DFT results

InGaAlSb3 [Imm2], (001) surface, ending in half a plane of In over Sb and Al, from the bulk band edges by r2SCAN+rVV10 → E_vac − E_CBM 3.76 eV
PtBaTeO6 [No. 149], (11-22) surface, outermost layer O, subsurface 2 O, from the bulk band edges by HSE → E_vac − E_CBM 3.06 eV
PdSe2O5 [C2/c], (110) surface, ending in SeO over 2 O, from the bulk band edges by HSE → E_vac − E_CBM 3.35 eV
CdS [P42/mnm], (101) surface, 10.7 Å film by BEEF-vdW → E_vac − E_CBM 4.53 eV; vs expt.: CdS (P63mc): surface electron affinity 4.5 eV (approximate value)
scandium gallium nitride Sc3Ga2N5 [No. 71], (010) surface, 4.4 Å thick layer by r²SCAN → E_vac − E_CBM 2.56 eV
chalcopyrite BeSiAs2 [I-42d], (110) surface, ending in BeSiAs2 over BeSiAs2, from the bulk band edges by r²SCAN → E_vac − E_CBM 4.03 eV
half-Heusler SnPdHf, (111) surface, outermost layer Sn, subsurface Pd, from the bulk band edges by r²SCAN → E_vac − E_CBM 3.86 eV
2H β-cuprous thiocyanate, (21-30) surface, outermost layer CuSCN, subsurface CuSCN, from the bulk band edges by r²SCAN → E_vac − E_CBM 2.96 eV
BeTe [F-43m], (100) surface, ending in half a plane of Be over Te, from the bulk band edges by HSE → E_vac − E_CBM 2.73 eV
CaHfS3 [Pnma], (010) surface, ending in S over Hf, from the bulk band edges by HSE → E_vac − E_CBM 4.46 eV
calcium gold antimonide CaAuSb [No. 186], (11-20) surface, 9.3 Å thick layer by TASK → E_vac − E_CBM 2.60 eV
strontium zirconium selenide (SrZrSe3) [No. 62], (010) surface, 3.9 Å thick layer by GGA-PBEsol → E_vac − E_CBM 4.62 eV
stannous sulfide (SnS) [No. 19], (010) surface, outermost layer a half layer of Sn, subsurface Sn, from the bulk band edges by r2SCAN+rVV10 → E_vac − E_CBM 3.63 eV; vs expt.: SnS (Pnma): surface electron affinity 3.65 eV (single crystal, 300 K, XPS and IPES)
shandite-type SnInCo3S2, (0001) surface, outermost layer S, subsurface Co3Sn, from the bulk band edges by r²SCAN → E_vac − E_CBM 5.25 eV
lanthanum magnesium aluminum sulfide La3MgAlS7 [No. 173], (10-10) surface, outermost layer a half layer of Mg, subsurface S, from the bulk band edges by HSE → E_vac − E_CBM 2.07 eV
trirutile-type nickel(II) antimonate, (110) surface, outermost layer 3 O, subsurface Ni2Sb4O6, from the bulk band edges by HSE → E_vac − E_CBM 6.29 eV
Sc2SeS2 [No. 71], (011) surface, outermost layer S, subsurface Sc, from the bulk band edges by HSE → E_vac − E_CBM 4.34 eV
popovite (Cu5O10As2), (110) surface, outermost layer CuO, subsurface O, from the bulk band edges by r²SCAN → E_vac − E_CBM 5.49 eV
CuCrHfS4 [Imma], (001) surface, ending in Cu over Cr2S4, from the bulk band edges by r²SCAN → E_vac − E_CBM 4.95 eV
ZnCu2Sr2O2S2 [No. 139], (103) surface, outermost layer a half layer of ZnO, subsurface Sr, from the bulk band edges by HSE → E_vac − E_CBM 1.68 eV
Ag3Ga2AlSe6 [I-4], (103) surface, ending in 3 Se over 3 Ga, from the bulk band edges by HSE → E_vac − E_CBM 4.51 eV
hafnium titanate (HfTiO4) [No. 13], (010) surface, outermost layer 2 O, subsurface Ti, from the bulk band edges by r²SCAN → E_vac − E_CBM 4.26 eV
gallium monophosphide (GaP) [No. 136], (001) surface, 5.8 Å thick layer by PBEsol+D3 → E_vac − E_CBM 4.72 eV; vs expt.: GaP (F-43m): surface electron affinity 4 eV (300 K)
calcium fluorotitanate (CaTiF6) [No. 225], (001) surface, 12.3 Å thick layer by r²SCAN → E_vac − E_CBM 4.65 eV